## orthorhombic CsEuZnSe3 [Cmcm]
r²SCAN+rVV10 results
largest sphere-integrated spin magnetic moment: 6.42 Bohr magnetons
energy change from the most favourable altermagnetic order to the most favourable competing order: -9.6 meV per magnetic atom

## triclinic RuAs3O9 [P-1]
DFT-r2SCAN results
Pugh's ratio B/G: 0.97
compressional wave velocity: 3.62 km s⁻¹
S-wave velocity VS: 2.39 km s⁻¹
average sound speed v_avg: 2.62 km s⁻¹
ΘD: 310 K
κ_min: 0.74 W m-1 K-1

## rhombohedral TiV2CrN4 [R3m]
DFT-PBEsol results
formation energy from the elements: -1.2 eV per atom

## monoclinic Cu2Ga2SeS3 [C2]
DFT-r2SCAN results
remark: signs depend on the cell's orientation
SHG tensor component d23: 22.0 pm/V
SHG tensor component d14: 15.9 pm/V
SHG tensor component d22: 11.0 pm/V
SHG tensor component d16: -9.24 pm/V

## monoclinic Ho(SeO3)F [P2_1/c]
DFT-r2SCAN results
remark: 4f levels left out
band-gap shift per unit pressure: -4.6 meV/GPa
theoretical band gap volume deformation potential: 0.33 eV
theoretical volume deformation potential of the minimum direct band gap: 0.49 eV
hydrostatic bulk modulus: 70.1 GPa

## monoclinic C6H16N2O6 [P2_1]
r²SCAN+rVV10 results
formation energy relative to the convex hull: 116 meV atom⁻¹
cohesive energy: 4.28 eV per atom
crystallographic density Dx: 1.47 g cm⁻³

## CoPt3 [P4/nmm]
BEEF-vdW results
D(E) averaged from about 0.2 eV below to about 0.2 eV above EF: 1.390 states/eV per atom
electron spin polarization in an energy window around EF: -20.01 %

## CoAs2O4 [P42/m]
DFT-HSE06 results
maximum absolute site-projected moment within Co spheres: 2.61 Bohr magnetons

## rhombohedral In4Al3P6As [R3m]
DFT-r2SCAN results
directionally averaged hole effective mass (harmonic mean): 0.293 m0

## KLiPO3F·H2O [P21/c]
DFT-r2SCAN results
1D u_rms(K) at 298 K: 0.142 Å
1D u_rms(Li) at 298 K: 0.129 Å
1D u_rms(H) at 298 K: 0.180 Å
1D u_rms(P) at 298 K: 0.108 Å
1D u_rms(O) at 298 K: 0.138 Å
1D u_rms(F) at 298 K: 0.157 Å

## ZrCo3B2 [P6/mmm]
DFT-r2SCAN results
relative change in cell parameter a (%) for a relative volume change of 1%: 0.32
per cent change in c-axis length for a unit-cell volume change of 1 per cent: 0.37

## orthorhombic silicon disulfide [Ibam], conduction-band electrons
HSE06+SOC results
S at carrier concentration 1e+18 cm⁻³ and T = 600 K: -625 μV K⁻¹
S at carrier concentration 1e+19 cm⁻³ and T = 600 K: -427 μV K⁻¹
S at carrier concentration 1e+20 cm⁻³ and T = 600 K: -234 μV K⁻¹
S at carrier concentration 1e+21 cm⁻³ and T = 600 K: -76 μV K⁻¹

## Sc2PdGa [Fm-3m]
DFT-r2SCAN results
mean Sc Bader volume: 11.4 Å³
mean Pd Bader volume: 26.4 Å³
mean Ga Bader volume: 24.4 Å³

## hexagonal Na6FeS4 [P6_3mc]
DFT-r2SCAN results
formation energy relative to the convex hull: 25 meV atom⁻¹
cohesive energy: 3.24 eV per atom
crystallographic density Dx: 2.27 g cm⁻³

## monoclinic Si2SeS3 [Cm], N_S, 2a site (0.62, 0, 0.32), most favorable growth conditions for the defect
r²SCAN+rVV10 with HSE06 band edges results
remark: further charges may be stable
formation energy (EF = Eg/2): 2.29 eV

## cubic Sc3TlB [Pm-3m]
DFT-r2SCAN results
imaginary part of the interband dielectric function at 0.5 eV: 25
imaginary part of the interband dielectric function at 0.75 eV: 23
imaginary part of the interband dielectric function at 1 eV: 19
imaginary part of the interband dielectric function at 1.25 eV: 24
imaginary part of the interband dielectric function at 1.5 eV: 20
imaginary part of the interband dielectric function at 2 eV: 12

## orthorhombic Ta2CoB2 [Immm]
DFT-r2SCAN results
modulus of rigidity: 204 GPa
Young's modulus (Y): 494 GPa

## HfZrO4 (HZO) [Pc], nearest-neighbor Sc_Hf–Ta_Hf pair, ordered mixed crystal
DFT-HSE06 results
remark: some electrons of Sc_Hf–Ta_Hf(-5) may be the host's own; some electrons of Ta_Hf(-4) may be the host's own
binding energy of the complex (n-type limit, EF = Ec, positive means attraction): -0.38 eV

## rhombohedral LiTaTeO6 [R3], temperature: 600 K
DFT-r2SCAN results
median free path of the heat carriers: 16 nm
median group velocity vg of the heat carriers: 3.9 km s⁻¹
median τ of heat-carrying phonons: 4.1 ps

## LaVO3 [P21/c]
PBEsol+U results
maximum polar LO phonon wavenumber: 660 cm^-1

## rhombohedral Rb2Co3AcF12 [R-3]
r²SCAN+U results
modulus of the Co atomic spin moment with SO coupling: 2.83 Bohr magnetons
net spin moment with SOC: 9.99 μB per formula unit

## orthorhombic Co3Ir [Imm2]
DFT-r2SCAN results
Co 3d PDOS at EF (states/eV/Co atom): 0.79
Ir 5d PDOS at EF (states/eV/Ir atom): 0.84

## Na2Cu(SO4)2·2H2O [P21/c], (010) surface, ending in H over O, from the bulk band edges
DFT-HSE06 results
E_vac − E_VBM: 7.9 eV

## monoclinic Hf2Rh2SbAs [Pm]
r²SCAN shifted to the HSE06 gap results
theoretical excess of the optical onset over the energy gap: 0.04 eV
threshold energy for direct absorption of 10 per micrometer: 2.25 eV
α at 589 nm (direct transitions only): 8.4 per μm
maximum theoretical PV efficiency for a 0.5-micrometer-thick absorber (direct absorption only): 31.9 %